First-principles data

Ba2 Mn1 Se3 (Pnma, #62) (at T = 300 K) was studied in r2SCAN+rVV10, where its cubic-to-harmonic force ratio in percent at classical thermal displacements equals 21, its four-phonon scattering as a percentage of all scattering of heat-carrying phonons equals 7 and its tunnelling contribution as a percentage of thermal conductivity equals 7.

Within DFT-r2SCAN, Ga7 S10 (R32, #155) (at T = 300 K) is found to have a cubic-to-harmonic force ratio in percent at classical thermal displacements of 17, a four-phonon scattering as a percentage of all scattering of heat-carrying phonons of 7 and a tunnelling contribution as a percentage of thermal conductivity of 3.

Within DFT-r2SCAN, Mg2SiO4 (P-3m1) (at 600 K) is found to have a cubic-to-harmonic force ratio in percent at classical thermal displacements of 19, a four-phonon scattering as a percentage of all scattering of heat-carrying phonons of 13 and a tunnelling contribution as a percentage of thermal conductivity of 15.

Within DFT-r2SCAN, Ag1 Bi2 O4 (P4/ncc, #130) (at T = 300 K) is found to have a cubic-to-harmonic force ratio in percent at classical thermal displacements of 18, a four-phonon scattering as a percentage of all scattering of heat-carrying phonons of 8 and a tunnelling contribution as a percentage of thermal conductivity of 8.

Within DFT-r2SCAN, Mn1 Rh2 S4 (Fd-3m, #227) (at T = 300 K) is found to have a cubic-to-harmonic force ratio in percent at classical thermal displacements of 15, a four-phonon scattering as a percentage of all scattering of heat-carrying phonons of 4 and a tunnelling contribution as a percentage of thermal conductivity of 1.

Mg1 O2 Zn1 (Pmc2_1, #26) (at T = 600 K) was studied in DFT-r2SCAN, where its cubic-to-harmonic force ratio in percent at classical thermal displacements equals 29, its four-phonon scattering as a percentage of all scattering of heat-carrying phonons equals 12 and its tunnelling contribution as a percentage of thermal conductivity equals 2.

Within r2SCAN+U, thulium orthoferrite (Pnma, #62) (at T = 300 K) is found to have a cubic-to-harmonic force ratio in percent at classical thermal displacements of 14, a four-phonon scattering as a percentage of all scattering of heat-carrying phonons of 12 and a tunnelling contribution as a percentage of thermal conductivity of 10.

Within r2SCAN+rVV10, BaSnS2 (Pm) (at 300 K) is found to have a cubic-to-harmonic force ratio in percent at classical thermal displacements of 22, a four-phonon scattering as a percentage of all scattering of heat-carrying phonons of 9 and a tunnelling contribution as a percentage of thermal conductivity of 3.

gamma-MoC (P-6m2) (at 600 K) was studied in DFT-r2SCAN, where its cubic-to-harmonic force ratio in percent at classical thermal displacements equals 13, its four-phonon scattering as a percentage of all scattering of heat-carrying phonons equals 5 and its tunnelling contribution as a percentage of thermal conductivity equals 0.00.

Fe1 S1 Te1 (Pmn2_1, #31) (at T = 300 K) was studied in DFT-r2SCAN, where its cubic-to-harmonic force ratio in percent at classical thermal displacements equals 11, its four-phonon scattering as a percentage of all scattering of heat-carrying phonons equals 2 and its tunnelling contribution as a percentage of thermal conductivity equals 0.00.

Pb15TiO17 (Pmm2) (at 300 K) was studied in r2SCAN+rVV10, where its cubic-to-harmonic force ratio in percent at classical thermal displacements equals 18 and its four-phonon scattering as a percentage of all scattering of heat-carrying phonons equals 9.

Al2 As6 Sr5 (Pbam, #55) (at T = 300 K) was studied in r2SCAN+rVV10, where its cubic-to-harmonic force ratio in percent at classical thermal displacements equals 19, its four-phonon scattering as a percentage of all scattering of heat-carrying phonons equals 5 and its tunnelling contribution as a percentage of thermal conductivity equals 9.

As4 Cd1 Ga2 Sn1 (I-42m, #121) (at T = 600 K) was studied in r2SCAN+rVV10, where its cubic-to-harmonic force ratio in percent at classical thermal displacements equals 25, its four-phonon scattering as a percentage of all scattering of heat-carrying phonons equals 23 and its tunnelling contribution as a percentage of thermal conductivity equals 3.

Within r2SCAN+rVV10, Ga2 Mg1 S2 Se2 (R-3m, #166) (at T = 600 K) is found to have a cubic-to-harmonic force ratio in percent at classical thermal displacements of 25, a four-phonon scattering as a percentage of all scattering of heat-carrying phonons of 14 and a tunnelling contribution as a percentage of thermal conductivity of 3.

tin diselenide (Fd-3m, #227) (at T = 300 K) was studied in r2SCAN+rVV10, where its cubic-to-harmonic force ratio in percent at classical thermal displacements equals 18, its four-phonon scattering as a percentage of all scattering of heat-carrying phonons equals 5 and its tunnelling contribution as a percentage of thermal conductivity equals 6.

S3 Sr2 Zn1 (Pnma, #62) (at T = 600 K) was studied in DFT-r2SCAN, where its cubic-to-harmonic force ratio in percent at classical thermal displacements equals 29, its four-phonon scattering as a percentage of all scattering of heat-carrying phonons equals 13 and its tunnelling contribution as a percentage of thermal conductivity equals 23.

N3 Sr2 V1 (C2/c, #15) (at T = 600 K) was studied in DFT-r2SCAN, where its cubic-to-harmonic force ratio in percent at classical thermal displacements equals 20, its four-phonon scattering as a percentage of all scattering of heat-carrying phonons equals 28 and its tunnelling contribution as a percentage of thermal conductivity equals 46.

Within DFT-r2SCAN, Cs2 Ga1 Li3 O4 (Ibam, #72) (at T = 300 K) is found to have a cubic-to-harmonic force ratio in percent at classical thermal displacements of 23, a four-phonon scattering as a percentage of all scattering of heat-carrying phonons of 14 and a tunnelling contribution as a percentage of thermal conductivity of 14.

Within DFT-r2SCAN, CaBiSbO6 (P-31c) (at 600 K) is found to have a cubic-to-harmonic force ratio in percent at classical thermal displacements of 19, a four-phonon scattering as a percentage of all scattering of heat-carrying phonons of 7 and a tunnelling contribution as a percentage of thermal conductivity of 10.

Within DFT-r2SCAN, O6 Pt1 Sr2 Ti1 (P2_1/c, #14) (at T = 600 K) is found to have a cubic-to-harmonic force ratio in percent at classical thermal displacements of 21, a four-phonon scattering as a percentage of all scattering of heat-carrying phonons of 20 and a tunnelling contribution as a percentage of thermal conductivity of 37.

kutnahorite (CaMn(CO3)2) (at T = 300 K) was studied in r2SCAN+U, where its cubic-to-harmonic force ratio in percent at classical thermal displacements equals 13, its four-phonon scattering as a percentage of all scattering of heat-carrying phonons equals 19 and its tunnelling contribution as a percentage of thermal conductivity equals 9.

Ba3 Fe2 O9 Rh1 (P6_3mc, #186) (at T = 600 K) was studied in r2SCAN+U, where its cubic-to-harmonic force ratio in percent at classical thermal displacements equals 25, its four-phonon scattering as a percentage of all scattering of heat-carrying phonons equals 12 and its tunnelling contribution as a percentage of thermal conductivity equals 31.

Cd1 Cu2 Ge1 S3 Te1 (Cm, #8) (at T = 300 K) was studied in DFT-r2SCAN, where its cubic-to-harmonic force ratio in percent at classical thermal displacements equals 22, its four-phonon scattering as a percentage of all scattering of heat-carrying phonons equals 16 and its tunnelling contribution as a percentage of thermal conductivity equals 3.

Within DFT-r2SCAN, sigma-phase Ta2Al (at T = 300 K) is found to have a cubic-to-harmonic force ratio in percent at classical thermal displacements of 11, a four-phonon scattering as a percentage of all scattering of heat-carrying phonons of 9 and a tunnelling contribution as a percentage of thermal conductivity of 1.

As1 In1 Te1 Zn1 (R3m, #160) (at T = 300 K) was studied in r2SCAN+rVV10, where its cubic-to-harmonic force ratio in percent at classical thermal displacements equals 20, its four-phonon scattering as a percentage of all scattering of heat-carrying phonons equals 15 and its tunnelling contribution as a percentage of thermal conductivity equals 1.

Within DFT-r2SCAN, Ba2 Ga1 O6 Ta1 (Fm-3m, #225) (at T = 600 K) is found to have a cubic-to-harmonic force ratio in percent at classical thermal displacements of 20, a four-phonon scattering as a percentage of all scattering of heat-carrying phonons of 10 and a tunnelling contribution as a percentage of thermal conductivity of 15.

half-Heusler TiCoAs (F-43m) (at 600 K) was studied in DFT-r2SCAN, where its cubic-to-harmonic force ratio in percent at classical thermal displacements equals 17, its four-phonon scattering as a percentage of all scattering of heat-carrying phonons equals 11 and its tunnelling contribution as a percentage of thermal conductivity equals 1.

Within r2SCAN+U, Ca1 Ni1 O7 P2 (P-1, #2) (at T = 300 K) is found to have a cubic-to-harmonic force ratio in percent at classical thermal displacements of 13, a four-phonon scattering as a percentage of all scattering of heat-carrying phonons of 9 and a tunnelling contribution as a percentage of thermal conductivity of 12.

Within DFT-r2SCAN, Pt3 S8 Ta2 (Pbam, #55) (at T = 300 K) is found to have a cubic-to-harmonic force ratio in percent at classical thermal displacements of 15, a four-phonon scattering as a percentage of all scattering of heat-carrying phonons of 5 and a tunnelling contribution as a percentage of thermal conductivity of 1.

Within r2SCAN+U, Mo1 O6 Sr1 V1 (P1, #1) (at T = 600 K) is found to have a cubic-to-harmonic force ratio in percent at classical thermal displacements of 23, a four-phonon scattering as a percentage of all scattering of heat-carrying phonons of 13 and a tunnelling contribution as a percentage of thermal conductivity of 32.

Within DFT-r2SCAN, B2 Ba2 Cu1 O6 (C2/m, #12) (at T = 600 K) is found to have a cubic-to-harmonic force ratio in percent at classical thermal displacements of 21, a four-phonon scattering as a percentage of all scattering of heat-carrying phonons of 27 and a tunnelling contribution as a percentage of thermal conductivity of 21.

Within r2SCAN+rVV10, Cd4 Se1 Te3 (P-43m, #215) (at T = 300 K) is found to have a cubic-to-harmonic force ratio in percent at classical thermal displacements of 24, a four-phonon scattering as a percentage of all scattering of heat-carrying phonons of 30 and a tunnelling contribution as a percentage of thermal conductivity of 4.